Formula & Symmetry & Case & Functional & Remark & Result \\
\hline
baddeleyite-type hafnium dioxide & - & nearest-neighbor N$_{O}$–S$_{O}$ pair & DFT-HSE06 & N_O–S_O(+5) may not be converged; a level of N_O–S_O may be missing & metastable (4+/5+) CTL above the VBM 1.72 eV; metastable (4+/5+) CTL below the CBM 3.97 eV \\
wurtzite AlN & P63mc & Li on Al's site next to interstitial H & DFT-HSE06 & - & metastable (3−/2−) CTL above the VBM 3.49 eV; metastable (3−/2−) CTL below the CBM 2.11 eV \\
beta-Si3N4 & P63/m & vacancy of N next to a vacancy of Si & DFT-r2SCAN & - & metastable (2−/−) CTL above the VBM 1.40 eV; metastable (3−/2−) CTL above the VBM 1.92 eV \\
zirconium orthosilicate & I4$_{1}$/amd & nearest-neighbor P$_{Si}$–Y$_{Zr}$ pair & DFT-HSE06 & - & metastable acceptor ionization energy (−/0) 6.19 eV; metastable (−/0) CTL below the CBM 0.26 eV; metastable (2−/−) CTL above the VBM 5.51 eV; metastable (2−/−) CTL below the CBM 0.95 eV \\
HfZrO4 & Pc & Al on Hf's site next to La on Zr's site, an ordered alloy & DFT-r2SCAN & Al_Hf–La_Zr can rearrange into a lower defect & metastable (2−/−) CTL above the VBM 0.67 eV \\
α-quartz silicon dioxide & - & nearest-neighbor Al$_{Si}$–Na$_{i}$ pair & DFT-HSE06 & the host may rearrange around Al_Si–Na_i(-2); some electrons of Al_Si–Na_i(-2) may be the host's own & metastable (2−/−) CTL above the VBM 6.57 eV; metastable (2−/−) CTL below the CBM 1.22 eV \\
rutile SnO2 & P42/mnm & Ta on Sn's site next to a vacancy of Sn & DFT-HSE06 & Ta_Sn–v_Sn can rearrange into a lower defect & metastable (2−/−) CTL above the VBM 1.68 eV; metastable (2−/−) CTL below the CBM 1.16 eV \\
monoclinic ZrO2 & P21/c & C on O's site next to N on O's site & DFT-HSE06 & a level of C_O–N_O may be missing & metastable acceptor ionization energy (−/0) 3.56 eV; metastable (−/0) CTL below the CBM 1.65 eV; metastable (2−/−) CTL above the VBM 4.16 eV; metastable (2−/−) CTL below the CBM 1.05 eV; metastable (3−/2−) CTL above the VBM 3.05 eV; metastable (3−/2−) CTL below the CBM 2.16 eV \\
monoclinic gallia & - & nearest-neighbor Be$_{Ga}$–V$_{Ga}$ pair & PBE0 & Be_Ga–v_Ga(0) can rearrange into a lower defect; Be_Ga–v_Ga can rearrange into a lower defect & metastable acceptor ionization energy (−/0) 2.12 eV \\
wurtzite gallium(III) nitride & - & nearest-neighbor In$_{Ga}$–Ga$_{i}$ pair & DFT-r2SCAN & the host may rearrange around In_Ga–Ga_i(-1) & metastable acceptor ionization energy (−/0) 2.39 eV \\
B4 zinc(II) oxide & - & nearest-neighbor N$_{O}$–V$_{Zn}$ pair & DFT-HSE06 & N_O–v_Zn(+3) can rearrange into a lower defect; N_O–v_Zn can rearrange into a lower defect & metastable (2+/3+) CTL above the VBM 1.33 eV; metastable (2+/3+) CTL below the CBM 1.20 eV \\
zinc-blende AlAs & F-43m & As vacancy & DFT-HSE06 & - & metastable acceptor ionization energy (−/0) 1.21 eV; metastable (−/0) CTL below the CBM 0.88 eV \\
rock salt magnesia & - & nearest-neighbor Ga$_{Mg}$–Sc$_{Mg}$ pair & DFT-r2SCAN & - & metastable (+/2+) CTL above the VBM 4.55 eV; metastable (0/+) CTL above the VBM 4.10 eV \\
rutile germanium oxide & - & nearest-neighbor V$_{Ge}$–V$_{O}$ pair & DFT-r2SCAN & the host may rearrange around v_Ge–v_O(+1); v_Ge–v_O can rearrange into a lower defect & metastable (0/+) CTL above the VBM 0.15 eV \\
A-type lanthanum(III) oxide & - & nearest-neighbor N$_{O}$–Y$_{La}$ pair & DFT-r2SCAN & the host may rearrange around N_O–Y_La(+2) & metastable (+/2+) CTL above the VBM 1.35 eV \\
calcium difluoride & Fm-3m & nearest-neighbor Y$_{Ca}$–Y$_{Ca}$ pair & DFT-HSE06 & - & metastable (+/2+) CTL above the VBM 8.22 eV; metastable (+/2+) CTL below the CBM 1.23 eV \\